First-principles data

r²SCAN with HSE06 band edges run on monoclinic Na2Te2O5 (C2/c, no. 15), Sb at the Te position, 8f position, fractional coordinates 0.19, 0.41, 0.45, synthesis conditions most favouring the defect finished: formation energy with Fermi level at valence band top (charge +1) = 1.40 eV, formation energy with Fermi level at valence band top (charge 0) = 1.69 eV, formation energy with Fermi level at valence band top (charge -1) = 3.16 eV
r²SCAN+rVV10 with HSE06 band edges run on monoclinic Sn2TeSe6 (C2/m, no. 12), vacancy on the Se sublattice, 4i, frac. coords. 0.17 0 0.09, growth conditions minimizing the defect's E_form (remark: further charges may be stable) finished: formation energy with Fermi level at valence band top (charge +2) = 0.92 eV, formation energy with Fermi level at valence band top (charge +1) = 1.29 eV, formation energy with Fermi level at valence band top (charge 0) = 1.49 eV
r²SCAN with HSE06 band edges run on Ba2VN3 (Cmce), Ni on V's site, in the growth that favours it most finished: formation energy with Fermi level at valence band top (charge 0) = 2.16 eV, formation energy with Fermi level at valence band top (charge -1) = 4.03 eV, formation energy with Fermi level at valence band top (charge -2) = 5.54 eV
r²SCAN with HSE06 band edges run on rock-salt SrO (Fm-3m), interstitial H, in the growth that favours it most finished: formation energy with Fermi level at valence band top (charge +1) = -1.24 eV, formation energy with Fermi level at valence band top (charge -1) = 5.54 eV
r²SCAN+rVV10 with HSE06 band edges run on monoclinic In2Ta3Cl9 (C2/m, no. 12), vacancy on the Cl sublattice, 4i, frac. coords. 0.27 0 0.3, growth conditions minimizing the defect's E_form finished: formation energy with Fermi level at valence band top (charge +1) = 0.63 eV
r²SCAN with HSE06 band edges run on BaRh2Ge4S6 (Pbca), O on S's site, site 8c at 0.01 0.11 0.96, in the growth that favours it most finished: formation energy with Fermi level at valence band top (charge 0) = 0.81 eV, formation energy with Fermi level at valence band top (charge -1) = 2.63 eV, formation energy with Fermi level at valence band top (charge -2) = 3.85 eV
r²SCAN+rVV10 with HSE06 band edges run on alpha-GeTe (R3m), C on Te's site, in the growth that favours it most (remark: further charges may be stable) finished: formation energy with Fermi level at valence band top (charge 0) = 3.65 eV, formation energy with Fermi level at valence band top (charge -1) = 3.65 eV, formation energy with Fermi level at valence band top (charge -2) = 3.66 eV
r²SCAN+rVV10 with HSE06 band edges run on monoclinic PtN2S2 (C2/m, no. 12), O at the N position, at the chemical potentials of the host's decomposition phases finished: formation energy with Fermi level at valence band top (charge 0) = 2.34 eV